Calculated properties

Compound & Symmetry & System & Functional & Result \\
\hline
trigonal nickel zirconium tin oxide (NiZrSnO$_{6}$) & P321, #150 & - & PET-MAD, harmonic, on a structure that the potential relaxed and DFT didn't & MLIP ratio of the top to the bottom of the first phonon gap (1 if gapless) 1.1; E$_{ZP}$ (ML potential) 72.9 meV/atom; vibrational entropy at 298 K from a machine-learning potential 149.4 J/(mol K) \\
Ge2WO5 & Cc & - & PET-MAD, harmonic, on a structure that the potential relaxed and DFT didn't & MLIP ratio of the top to the bottom of the first phonon gap (1 if gapless) 1.04; E$_{ZP}$ (ML potential) 62.9 meV/atom; vibrational entropy at 298 K from a machine-learning potential 176.0 J/(mol K) \\
Y3Zr9Pt9Au3Sb16 & R3 & - & a learned potential, harmonic, on a structure that the potential relaxed and DFT didn't & MLIP ratio of the top to the bottom of the first phonon gap (1 if gapless) 1.09; E$_{ZP}$ (ML potential) 25.0 meV/atom; vibrational entropy at 298 K from a machine-learning potential 1528 J/(mol K) \\
TiNbSn2 & Pm & - & PET-MAD, harmonic, on a structure that the potential relaxed and DFT didn't & MLIP ratio of the top to the bottom of the first phonon gap (1 if gapless) 1; E$_{ZP}$ (ML potential) 28.2 meV/atom; vibrational entropy at 298 K from a machine-learning potential 142.4 J/(mol K) \\
tetragonal calcium beryllium nitride (CaBe$_{5}$N$_{4}$) & I-4, #82 & - & a learned potential, harmonic, on a structure that the potential relaxed and DFT didn't & MLIP ratio of the top to the bottom of the first phonon gap (1 if gapless) 1; E$_{ZP}$ (ML potential) 106.2 meV/atom; vibrational entropy at 298 K from a machine-learning potential 91 J/(mol K) \\
Zr6CI12 & R-3 & element: C & a learned potential, harmonic, on a structure that the potential relaxed and DFT didn't & MLIP ratio of the top to the bottom of the first phonon gap (1 if gapless) 1.09; E$_{ZP}$ (ML potential) 26.6 meV/atom; vibrational entropy at 298 K from a machine-learning potential 788 J/(mol K); average vibrational frequency of C from a machine-learning potential 583 1/cm; MLIP-predicted per-axis RMS thermal displacement of C atoms at 298 K 0.099 Å \\
orthorhombic NiGeWO$_{6}$ & Pbcn, #60 & - & PET-OMat, harmonic, on a structure that the potential relaxed and DFT didn't & MLIP ratio of the top to the bottom of the first phonon gap (1 if gapless) 1; E$_{ZP}$ (ML potential) 72.5 meV/atom; vibrational entropy at 298 K from a machine-learning potential 153.9 J/(mol K) \\
orthorhombic Ti$_{3}$Sn$_{12}$TeO$_{32}$ & Fmmm, #69 & element: Te & a learned potential, harmonic, on a structure that the potential relaxed and DFT didn't & MLIP ratio of the top to the bottom of the first phonon gap (1 if gapless) 1; E$_{ZP}$ (ML potential) 71.4 meV/atom; vibrational entropy at 298 K from a machine-learning potential 845 J/(mol K); average vibrational frequency of Te from a machine-learning potential 174 1/cm; MLIP-predicted per-axis RMS thermal displacement of Te atoms at 298 K 0.065 Å \\
trigonal copper tin phosphide (CuSnP) & P-3m1, #164 & - & PET-MAD, harmonic, on a structure that the potential relaxed and DFT didn't & MLIP ratio of the top to the bottom of the first phonon gap (1 if gapless) 1; E$_{ZP}$ (ML potential) 28.2 meV/atom; vibrational entropy at 298 K from a machine-learning potential 113.1 J/(mol K) \\
NbCuAu3As3 & #8 & - & PET-MAD, harmonic, on a structure that the potential relaxed and DFT didn't & MLIP ratio of the top to the bottom of the first phonon gap (1 if gapless) 1; E$_{ZP}$ (ML potential) 24.5 meV/atom; vibrational entropy at 298 K from a machine-learning potential 322.4 J/(mol K) \\
orthorhombic ordered ScCoGe$_{0.5}$Si$_{0.5}$ & Pmc2$_{1}$, #26 & element: Ge & a learned potential, harmonic, on a structure that the potential relaxed and DFT didn't & MLIP ratio of the top to the bottom of the first phonon gap (1 if gapless) 1.09; E$_{ZP}$ (ML potential) 42.4 meV/atom; vibrational entropy at 298 K from a machine-learning potential 76.8 J/(mol K); average vibrational frequency of Ge from a machine-learning potential 197 1/cm; MLIP-predicted per-axis RMS thermal displacement of Ge atoms at 298 K 0.067 Å \\
monoclinic Ga$_{2}$RuOS$_{2}$ & Pc, #7 & - & PET-MAD, harmonic, on a structure that the potential relaxed and DFT didn't & MLIP ratio of the top to the bottom of the first phonon gap (1 if gapless) 1.14; E$_{ZP}$ (ML potential) 47.2 meV/atom; vibrational entropy at 298 K from a machine-learning potential 159.6 J/(mol K) \\
orthorhombic lanthanum iridium oxide (La$_{2}$IrO$_{6}$) & P2$_{1}$2$_{1}$2$_{1}$, #19 & - & a learned potential, harmonic, on a structure that the potential relaxed and DFT didn't & MLIP ratio of the top to the bottom of the first phonon gap (1 if gapless) 1.08; E$_{ZP}$ (ML potential) 60.2 meV/atom; vibrational entropy at 298 K from a machine-learning potential 207.0 J/(mol K) \\
trigonal MgSn$_{3}$As$_{2}$Br$_{2}$ & P-3m1, #164 & - & PET-MAD, harmonic, on a structure that the potential relaxed and DFT didn't & MLIP ratio of the top to the bottom of the first phonon gap (1 if gapless) 1; E$_{ZP}$ (ML potential) 21.5 meV/atom; vibrational entropy at 298 K from a machine-learning potential 342.4 J/(mol K) \\
monoclinic silver zinc tin sulfide (Ag$_{2}$ZnSnS$_{3}$) & P2$_{1}$, #4 & - & PET-MAD, harmonic, on a structure that the potential relaxed and DFT didn't & MLIP ratio of the top to the bottom of the first phonon gap (1 if gapless) 1.37; E$_{ZP}$ (ML potential) 29.7 meV/atom; vibrational entropy at 298 K from a machine-learning potential 272.3 J/(mol K) \\
cubic NbRu intermetallic & Pm-3m, #221 & - & PET-MAD, harmonic, on a structure that the potential relaxed and DFT didn't & MLIP ratio of the top to the bottom of the first phonon gap (1 if gapless) 1; E$_{ZP}$ (ML potential) 25.6 meV/atom; vibrational entropy at 298 K from a machine-learning potential 75.2 J/(mol K) \\
tetragonal barium vanadium carbide (BaVC) & P4/nmm, #129 & - & PET-OMat, harmonic, on a structure that the potential relaxed and DFT didn't & MLIP ratio of the top to the bottom of the first phonon gap (1 if gapless) 1.26; E$_{ZP}$ (ML potential) 56.5 meV/atom; vibrational entropy at 298 K from a machine-learning potential 90.3 J/(mol K) \\
tetragonal Fe$_{5}$Pd intermetallic & P4/nmm, #129 & - & PET-OMat, harmonic, on a structure that the potential relaxed and DFT didn't & MLIP ratio of the top to the bottom of the first phonon gap (1 if gapless) 1; E$_{ZP}$ (ML potential) 37.2 meV/atom; vibrational entropy at 298 K from a machine-learning potential 170.4 J/(mol K) \\
trigonal W$_{3}$Sn$_{2}$ intermetallic & P-3m1, #164 & - & PET-MAD, harmonic, on a structure that the potential relaxed and DFT didn't & MLIP ratio of the top to the bottom of the first phonon gap (1 if gapless) 1; E$_{ZP}$ (ML potential) 25.5 meV/atom; vibrational entropy at 298 K from a machine-learning potential 192.0 J/(mol K) \\
Ru2VO7 & P2/c & - & PET-OMat, harmonic, on a structure that the potential relaxed and DFT didn't & MLIP ratio of the top to the bottom of the first phonon gap (1 if gapless) 1.02; E$_{ZP}$ (ML potential) 72.0 meV/atom; vibrational entropy at 298 K from a machine-learning potential 162 J/(mol K) \\
GdIn3Ga8F36 & P321 & element: Gd & a learned potential, harmonic, on a structure that the potential relaxed and DFT didn't & MLIP ratio of the top to the bottom of the first phonon gap (1 if gapless) 1.02; E$_{ZP}$ (ML potential) 56.6 meV/atom; vibrational entropy at 298 K from a machine-learning potential 1085 J/(mol K); average vibrational frequency of Gd from a machine-learning potential 149 1/cm; MLIP-predicted per-axis RMS thermal displacement of Gd atoms at 298 K 0.087 Å \\
Sr4Ga10Ge13 & I-43m & element: Sr & a learned potential, harmonic, on a structure that the potential relaxed and DFT didn't & MLIP ratio of the top to the bottom of the first phonon gap (1 if gapless) 1; E$_{ZP}$ (ML potential) 26.8 meV/atom; vibrational entropy at 298 K from a machine-learning potential 1037 J/(mol K); average vibrational frequency of Sr from a machine-learning potential 64 1/cm; MLIP-predicted per-axis RMS thermal displacement of Sr atoms at 298 K 0.163 Å \\
monoclinic RhSiSe$_{3}$Cl & C2/m, #12 & - & PET-MAD, harmonic, on a structure that the potential relaxed and DFT didn't & MLIP ratio of the top to the bottom of the first phonon gap (1 if gapless) 1.42; E$_{ZP}$ (ML potential) 36.9 meV/atom; vibrational entropy at 298 K from a machine-learning potential 199.2 J/(mol K) \\
La2SiN2S2 & C2/c & - & PET-MAD, harmonic, on a structure that the potential relaxed and DFT didn't & MLIP ratio of the top to the bottom of the first phonon gap (1 if gapless) 1.04; E$_{ZP}$ (ML potential) 60.2 meV/atom; vibrational entropy at 298 K from a machine-learning potential 185.5 J/(mol K) \\
BaTiN2 & #129 & - & a learned potential, harmonic, on a structure that the potential relaxed and DFT didn't & MLIP ratio of the top to the bottom of the first phonon gap (1 if gapless) 1.02; E$_{ZP}$ (ML potential) 62.0 meV/atom; vibrational entropy at 298 K from a machine-learning potential 88.4 J/(mol K) \\
CuCoB2O5 & #15 & - & PET-OMat, harmonic, on a structure that the potential relaxed and DFT didn't & MLIP ratio of the top to the bottom of the first phonon gap (1 if gapless) 1.03; E$_{ZP}$ (ML potential) 95.8 meV/atom; vibrational entropy at 298 K from a machine-learning potential 137.7 J/(mol K) \\
monoclinic lutetium gallium oxide (LuGa$_{3}$O$_{6}$) & P2/m, #10 & - & PET-MAD, harmonic, on a structure that the potential relaxed and DFT didn't & MLIP ratio of the top to the bottom of the first phonon gap (1 if gapless) 1; E$_{ZP}$ (ML potential) 67.1 meV/atom; vibrational entropy at 298 K from a machine-learning potential 192 J/(mol K) \\
RaRhCuH6 & P63/m & - & PET-MAD, harmonic, on a structure that the potential relaxed and DFT didn't & MLIP ratio of the top to the bottom of the first phonon gap (1 if gapless) 1.49; E$_{ZP}$ (ML potential) 132.3 meV/atom; vibrational entropy at 298 K from a machine-learning potential 175.5 J/(mol K) \\
orthorhombic ScNiAl$_{2}$ intermetallic & Cmcm, #63 & - & a learned potential, harmonic, on a structure that the potential relaxed and DFT didn't & MLIP ratio of the top to the bottom of the first phonon gap (1 if gapless) 1.1; E$_{ZP}$ (ML potential) 43.3 meV/atom; vibrational entropy at 298 K from a machine-learning potential 100.4 J/(mol K) \\
orthorhombic CuIn$_{2}$Ge$_{2}$N$_{5}$ & Cmc2$_{1}$, #36 & - & PET-MAD, harmonic, on a structure that the potential relaxed and DFT didn't & MLIP ratio of the top to the bottom of the first phonon gap (1 if gapless) 1.07; E$_{ZP}$ (ML potential) 71.5 meV/atom; vibrational entropy at 298 K from a machine-learning potential 202 J/(mol K) \\
orthorhombic barium zinc platinum telluride (BaZnPtTe$_{3}$) & Cmc2$_{1}$, #36 & - & PET-MAD, harmonic, on a structure that the potential relaxed and DFT didn't & MLIP ratio of the top to the bottom of the first phonon gap (1 if gapless) 1; E$_{ZP}$ (ML potential) 20.3 meV/atom; vibrational entropy at 298 K from a machine-learning potential 265.2 J/(mol K) \\
monoclinic iron chromium vanadium oxide (Fe$_{3}$CrV$_{4}$O$_{16}$) & C2, #5 & - & a learned potential, harmonic, on a structure that the potential relaxed and DFT didn't & MLIP ratio of the top to the bottom of the first phonon gap (1 if gapless) 1.17; E$_{ZP}$ (ML potential) 74.6 meV/atom; vibrational entropy at 298 K from a machine-learning potential 434 J/(mol K) \\